Simulation summary

Crystal & Symmetry & Method & Result \\
\hline
La$_2$AlVO$_6$ & #14 & DFT (r2SCAN) & cell volume (20 atoms) 229.4 Å³ \\
CaH$_4$O$_2$Br$_2$ & #12 & MACE-MPA-0+D3(BJ) (machine-learned potential) & cell volume 337.7 Å³; number of atoms in the cell 18 \\
AgVCl$_4$ & #74 & r2SCAN+rVV10 & volume of the unit cell (24 atoms) 589.4 Å³ \\
Mg$_3$Cu$_2$ & #213 & DFT (r2SCAN) & unit cell volume (20 atoms) 329.2 Å³ \\
AgCu5Zn4 & P4/mmm & DFT (r2SCAN) & cell volume V (10 atoms) 128.2 Å³ \\
Ru$_2$Ni & #225 & RPBE & unit cell volume (Z = 4) 179.4 Å³ \\
Al$_{15}$BN$_{16}$ & #156 & DFT (r2SCAN) & conventional cell volume (32 atoms) 323.5 Å³; volume per atom 10.11 Å³ \\
TaMnSi$_2$ & #71 & DFT (r2SCAN) & unit cell volume (Z = 12) 637.9 Å³ \\
W$_2$SiN & #3 & PET-MAD-S 1.6 (machine-learned potential) & unit cell volume (4 atoms) 51.48 Å³ \\
Be$_4$SO$_3$ & #38 & DFT (r2SCAN) & conventional cell volume (Z = 2) 142.2 Å³ \\
NiTi$_{13}$O$_{28}$ & #12 & r2SCAN+U & cell volume 867.7 Å³; number of atoms in the cell 84; volume per atom 10.33 Å³ \\
AlTaO$_4$ & #115 & MACE-MPA-0 (machine-learned potential) & volume of the unit cell 61.09 Å³; number of atoms in the cell 6 \\
NbReS$_2$Se$_2$ & #187 & PBE+D3(BJ) & cell volume (6 atoms) 114.9 Å³ \\
CuBr3 & R-3m & r2SCANh & unit cell volume (hexagonal axes, 12 atoms) 317.4 Å³ \\
Mo$_2$WN & #194 & PET-OMat-S (machine-learned potential) & conventional cell volume (8 atoms) 106.3 Å³ \\
Cd$_2$NF & #166 & RPBE & unit-cell volume (hexagonal axes, Z = 3) 191.4 Å³; volume per atom 15.95 Å³ \\
LiCuFeF$_6$ & #102 & DFT (PBE) & unit-cell volume (Z = 2) 206.3 Å³ \\
WPd$_{12}$ & #204 & PET-OMat-S (machine-learned potential) & volume of the unit cell (26 atoms) 413.1 Å³ \\
Sr2MgBr6 & C2/m & rev-vdW-DF2 & cell volume 529.2 Å³; number of formula units Z 2 \\
ZrGeO$_4$ & #14 & DFT (r2SCAN) & conventional cell volume 132.2 Å³; number of formula units Z 2; volume per atom 11.02 Å³ \\
Sc$_{10}$FeRu & #2 & DFT (PBEsol) & cell volume V 251.5 Å³; number of formula units Z 1; volume per atom 20.96 Å³ \\
CuSe & #216 & DFT (r2SCAN) & unit cell volume 161.0 Å³; number of atoms in the cell 8; volume per atom 20.13 Å³ \\
InGa4As2Sb3 & R3m & PET-OMat-S (machine-learned potential) & unit cell volume (hexagonal axes, 30 atoms) 861.1 Å³; volume per atom 28.70 Å³ \\
BaMgAg$_2$ & #166 & DFT (PBEsol) & unit cell volume (hexagonal axes, Z = 3) 328.5 Å³ \\